DFT results

## LiAlPb2O6 (R3)
r²SCAN-L results
conventional cell volume (hexagonal axes, 30 atoms): 345.5 Å³
volume per atom: 11.52 Å³

## TlCl (Fm-3m)
PBE results
conventional cell volume (8 atoms): 277.3 Å³
volume per atom: 34.66 Å³

## SnSiS2Se2 (C2)
r2SCAN results
conventional cell volume: 330.0 Å³
number of formula units Z: 2

## CaSrZr2O6 (P4/mmm)
PBE results
conventional cell volume: 143.4 Å³
number of atoms in the cell: 10

## BaAg2SiSe2Te2 (Fmm2)
r2SCAN results
conventional cell volume (32 atoms): 937.7 Å³

## SrZn2O3 (Immm)
r2SCAN results
conventional cell volume: 148.0 Å³
number of formula units Z: 2

## Zr4Nb4Al3Ga (Amm2)
PET-OMAD-S (machine-learned potential) results
conventional cell volume: 454.8 Å³
number of formula units Z: 2

## ZrTiN2 (R-3m)
PBE results
conventional cell volume (hexagonal axes): 130.4 Å³
number of atoms in the cell: 12

## V2Ti3Si4 (P21/c)
r2SCAN results
conventional cell volume: 258.5 Å³
number of formula units Z: 2
volume per atom: 14.36 Å³

## BaCe4O6 (Cmcm)
r2SCAN results
conventional cell volume (Z = 4): 746.2 Å³

## LiGd2MoO6 (C2/m)
r2SCAN results
conventional cell volume (40 atoms): 508.4 Å³

## NaLiO2 (Cmmm)
MACE-MPA-0 (machine-learned potential) results
conventional cell volume (16 atoms): 209.5 Å³
volume per atom: 13.09 Å³

## In3Al2As2Sb3 (Imm2)
PBE results
conventional cell volume (20 atoms): 621.8 Å³

## NiSiP (F-43m)
r2SCAN results
conventional cell volume (Z = 4): 163.7 Å³

## Ba2NiN2 (Fmmm)
HSE06 results
conventional cell volume: 430.2 Å³
number of atoms in the cell: 20

## YInCO (R-3m)
PBEsol results
conventional cell volume (hexagonal axes): 368.3 Å³
number of atoms in the cell: 24

## tetragonal silver indium sulfide
PBE results
conventional cell volume (16 atoms): 403.6 Å³

## HfTa2C3 (P-3m1)
WC results
conventional cell volume (6 atoms): 68.40 Å³
volume per atom: 11.40 Å³

## Ti3V3Mo2WCo3 (Imm2)
vdW-DF2 results
conventional cell volume (24 atoms): 349.5 Å³

## antiperovskite Fe3NiN
r2SCAN results
conventional cell volume (5 atoms): 53.83 Å³

## CoC6N6H3 (hexacyanocobaltic acid) (P-31m)
r2SCAN results
conventional cell volume: 199.0 Å³
number of formula units Z: 1

## Y11Ni4In9 (Cmmm)
r2SCAN results
conventional cell volume (Z = 2): 1135 Å³

## C6H8FNS2 (P41)
SevenNet-0+D3(BJ) (machine-learned potential) results
conventional cell volume (Z = 4): 663.3 Å³

## Ag3SeF2 (Immm)
HSE06 results
conventional cell volume: 206.3 Å³
number of formula units Z: 2